Computed values

Y4RhSb (P21/m) / r²SCAN / bandgap calculated with spin–orbit coupling (SOC): 0.00 eV